SrTe$_8$Zr$_4$ [C2/m]; r2SCAN+rVV10; unit-cell volume: 888.2 Å³; number of atoms in the cell: 26
Cu$_4$Hg$_2$SSi$_2$Te$_7$ [P1]; GGA-PBEsol; unit-cell volume: 420.8 Å³; number of formula units Z: 1
FeMnV$_4$W$_2$ [Pmm2]; GGA-PBEsol; unit-cell volume: 102.9 Å³; number of atoms in the cell: 8
barium metatantalate [Pbam]; GGA-PBEsol; unit-cell volume: 248.4 Å³; number of atoms in the cell: 18
BaPd3Pb5 [P6/mmm]; r²SCAN; unit-cell volume: 245.2 Å³; number of atoms in the cell: 9
MgNi2O3 [C2/m]; GGA-PBEsol (remark: doubtful: the cell isn't fully relaxed); unit-cell volume: 215.5 Å³; number of formula units Z: 4
HfO$_6$Pd$_2$ [P$\bar{3}$1m]; GGA-PBEsol; unit-cell volume: 99.08 Å³; number of atoms in the cell: 9; volume per atom: 11.01 Å³
S$_2$Se$_3$TeZn$_6$ [P3m1]; GGA-PBEsol; unit-cell volume: 266.4 Å³; number of atoms in the cell: 12